Simulation summary

r²SCAN run on LaMn6Ga2Sn4 (P6/mmm) finished: energy above the hull (EAH) = 56 meV per atom, cohesive energy per atom = 3.46 eV per atom, density of states at the Fermi energy = 0.42 per eV per atom, bare electronic specific heat coefficient γ = 13.0 mJ/(mol K²), mass density = 7.26 g cm⁻³, heat of formation with spin-orbit effects included = -0.223 eV per atom
PET-OMAD-S (machine-learned potential) run on ScInN2 (No. 129) finished: S(298.15 K) = 79.80 J/(mol K)
r2SCAN, harmonic run on Al2SiO5 (Imm2) finished: upper bound over lower bound of the lowest forbidden phonon frequency range (DFT-r2SCAN, 1 if there is none) = 1.02, zero-point energy (ZPE) calculated with r2SCAN = 98.1 meV per atom, entropy of lattice vibrations at 298 K at the r2SCAN level = 95.2 J/(mol K); vs experimental value: Al2SiO5 (kyanite, P-1): standard entropy 83.81 J/(mol K) (single crystal, 298 K)
r²SCAN run on Ta2Nb3Ru (No. 65) finished: energy above the hull (EAH) = 43 meV per atom, cohesive energy per atom = 7.09 eV per atom, density of states at the Fermi energy = 0.64 per eV per atom, bare electronic specific heat coefficient γ = 9.00 mJ/(mol K²), mass density = 11.96 g cm⁻³, heat of formation with spin-orbit effects included = -0.174 eV per atom
PBEsol+DMFT run on MgTi2N (C2/m), on the lattice of MgZr2N finished: Sommerfeld coefficient γ = 10.820 mJ/(mol K²)
r²SCAN run on Zr2AgIn2 (No. 12) finished: energy above the hull (EAH) = 123 meV per atom, cohesive energy per atom = 4.03 eV per atom, density of states at the Fermi energy = 0.57 per eV per atom, bare electronic specific heat coefficient γ = 6.75 mJ/(mol K²), mass density = 8.12 g cm⁻³
r²SCAN run on ErRu2Ge2 (I4/mmm) finished: constant-volume heat capacity (Cv, 50 K) = 38.0 J/(mol K), constant-volume heat capacity (Cv, 100 K) = 76.5 J/(mol K), constant-volume heat capacity (Cv, 200 K) = 107.5 J/(mol K), constant-volume heat capacity (Cv, 298 K) = 116.5 J/(mol K), constant-volume heat capacity (Cv, 600 K) = 122.5 J/(mol K), constant-volume heat capacity (Cv, 1000 K) = 124.0 J/(mol K)
r²SCAN run on Tm2CuB4O10 (No. 14) finished: constant-volume heat capacity (Cv, 50 K) = 27 J/(mol K), constant-volume heat capacity (Cv, 100 K) = 80 J/(mol K), constant-volume heat capacity (Cv, 200 K) = 175 J/(mol K), constant-volume heat capacity (Cv, 298 K) = 248 J/(mol K), constant-volume heat capacity (Cv, 600 K) = 357 J/(mol K), constant-volume heat capacity (Cv, 1000 K) = 396 J/(mol K)
r2SCAN+U run on SrFe2IrO6(O2) (No. 2) finished: energy above the hull (EAH) = 142 meV per atom, density of states at the Fermi energy = 0.06 per eV per atom, bare electronic specific heat coefficient γ = 1.8 mJ/(mol K²), mass density = 5.84 g cm⁻³, heat of formation with spin-orbit effects included = -1.438 eV per atom
r²SCAN run on Ni3Ga7 co-doped with Fe (2 of 6 Ni sites) and Bi (7 of 14 Ga sites) (remark: it fails the test of stability) finished: volume change on formation from the elements = -11.8 %, formation enthalpy = 0.0859 eV/atom, energy above the convex hull of competing phases = 0.32 eV/atom
r²SCAN run on Pd2Cu5Zn (No. 55) finished: energy above the hull (EAH) = 16 meV per atom, cohesive energy per atom = 3.84 eV per atom, density of states at the Fermi energy = 0.22 per eV per atom, bare electronic specific heat coefficient γ = 4.16 mJ/(mol K²), mass density = 9.84 g cm⁻³
r²SCAN run on Sc2Co3Ga4 (No. 69) finished: energy above the hull (EAH) = 78 meV per atom, cohesive energy per atom = 4.12 eV per atom, density of states at the Fermi energy = 0.40 per eV per atom, bare electronic specific heat coefficient γ = 8.46 mJ/(mol K²), mass density = 6.74 g cm⁻³
PBEsol+DMFT run on ScRhAu2 (100) surface (No. 119), 8.1 Å film finished: Sommerfeld coefficient γ = 3.628 mJ/(mol K²)
r²SCAN run on Ca3Ni4Al4 (No. 217) finished: energy above the hull (EAH) = 66 meV per atom, cohesive energy per atom = 3.99 eV per atom, density of states at the Fermi energy = 0.42 per eV per atom, bare electronic specific heat coefficient γ = 10.8 mJ/(mol K²), mass density = 3.84 g cm⁻³
r²SCAN run on Sc6Ni2Pt (No. 71) finished: energy above the hull (EAH) = 20 meV per atom, cohesive energy per atom = 4.90 eV per atom, density of states at the Fermi energy = 0.95 per eV per atom, bare electronic specific heat coefficient γ = 20.16 mJ/(mol K²), mass density = 5.64 g cm⁻³, heat of formation with spin-orbit effects included = -0.553 eV per atom
self-consistent phonons (a learned potential corrected by r2SCAN, on DFT's structure as the potential relaxed it when warm) run on NaSrYH6 (P3), temperature: 300 finished: S_vib (300 K, SCPH, r2SCAN-corrected MLIP) = 125.1 J/(mol K), lowest temperature of dynamical stability from SCPH with an r2SCAN-corrected MLIP = 0.0 K, anharmonicity measure σ^A at 300 K without zero-point motion (SCPH, r2SCAN-corrected potential) = 0.29